DFT results

## Gd6MoO12 (R-3)
r²SCAN results
elastic stiffness C11: 236 GPa
elastic stiffness C12: 119 GPa
elastic stiffness C13: 94.8 GPa
elastic stiffness C33: 251 GPa
elastic stiffness C44: 70.5 GPa
elastic stiffness C14: -4.4 GPa